First-principles data

We ran r2SCAN on AgScTiS4 (silver scandium titanium sulfide) (space group Imma) (T = 300 K) and found that its constant-volume volumetric heat capacity ρc_v is 1.82 MJ/(m³ K) and its third-order anharmonic force in classically sampled thermal configurations as a percent of the harmonic force is 20. We ran r2SCAN+U on beta-VO5S (space group Pnma) (T = 300 K) and found that its constant-volume volumetric heat capacity ρc_v is 2.25 MJ/(m³ K). When YNaP2O7 (space group P2_1) (T = 300 K) is calculated with r2SCAN, the constant-volume volumetric heat capacity ρc_v is 2.00 MJ/(m³ K). We ran r2SCAN on calcite CaCO3 (T = 300 K) and found that its constant-volume volumetric heat capacity ρc_v is 2.15 MJ/(m³ K).